Computed values

formula; space group; method; result
intermetallic CaCoGa₂; Cmcm, #63; r2SCAN + spin-orbit coupling; m_orb(Co) for M ∥ b 0.054 μB
VTe; P4/nmm; r2SCAN + spin-orbit coupling; orbital moment of V for c-axis magnetisation -0.016 μB
chromium hafnium vanadium oxide (CrHfVO₆); P4₂nm, #102; r2SCAN + spin-orbit coupling; "orbital moment of Cr for c-axis magnetisation -0.028 μB; orbital moment of V for c-axis magnetisation -0.005 μB; orbital magnetic moment of chromium with spins along the a axis -0.027 μB; orbital magnetic moment of vanadium with spins along the a axis -0.005 μB"
intermetallic Fe₂CoAl; Pmmm, #47; r2SCAN + spin-orbit coupling; "m_orb(Co) for M ∥ b 0.070 μB; orbital moment of Co for c-axis magnetisation 0.055 μB"
copper nickel sulfide (CuNiS₂); P-4m2, #115; r2SCAN + spin-orbit coupling; "orbital moment of Ni for c-axis magnetisation 0.075 μB; orbital magnetic moment of nickel with spins along the a axis 0.067 μB"
BaSrMnWO₆; F-43m, #216; r2SCAN + spin-orbit coupling; "orbital magnetic moment of manganese with spins along [1 −1 1] 0.012 μB; orbital magnetic moment of manganese with spins along [110] 0.012 μB"
intermetallic NbVMoFe; F-43m, #216; r2SCAN + spin-orbit coupling; "orbital magnetic moment of niobium with spins along the a axis -0.014 μB; orbital magnetic moment of vanadium with spins along the a axis -0.036 μB; orbital magnetic moment of iron with spins along the a axis 0.048 μB"
intermetallic RhPt₂Au; R-3m, #166; r2SCAN + spin-orbit coupling; orbital moment of Au for c-axis magnetisation 0.009 μB
lanthanum chromium indium germanide (La₃CrIn₃Ge₂); P-62m, #189; r2SCAN + spin-orbit coupling; "orbital magnetic moment of lanthanum with spins along the a axis 0.001 μB; orbital magnetic moment of chromium with spins along the a axis -0.033 μB"
niobium vanadium oxide (NbVO₄); P2₁/c, #14; r2SCAN + spin-orbit coupling; "m_orb(Nb) for M ∥ b -0.004 μB; m_orb(V) for M ∥ b -0.028 μB"
vanadium iron ruthenium silicide (VFeRuSi); F-43m, #216; r2SCAN + spin-orbit coupling; "orbital moment of Ru for c-axis magnetisation 0.002 μB; orbital magnetic moment of ruthenium with spins along the a axis 0.002 μB"
intermetallic MoFeCoNi; I-4m2, #119; r2SCAN + spin-orbit coupling; orbital magnetic moment of cobalt with spins along the a axis 0.044 μB
KCrO2; R-3m; r2SCAN + spin-orbit coupling; orbital magnetic moment of chromium with spins along the a axis -0.023 μB
Ba2NiCoN2; Pmmm; r2SCAN + spin-orbit coupling; "orbital moment of Ni for c-axis magnetisation 0.003 μB; orbital moment of Co for c-axis magnetisation 0.079 μB; m_orb(Ni) for M ∥ b 0.003 μB; m_orb(Co) for M ∥ b 0.069 μB"
intermetallic WCoNi₄; C2/m, #12; r2SCAN + spin-orbit coupling; "Co orbital moment for magnetization along [1 0 −0.72] 0.088 μB; m_orb(Co) for M ∥ b 0.083 μB"
NiAuSe4; P2/m; r2SCAN + spin-orbit coupling; "m_orb(Ni) for M ∥ b 0.051 μB; m_orb(Au) for M ∥ b -0.002 μB"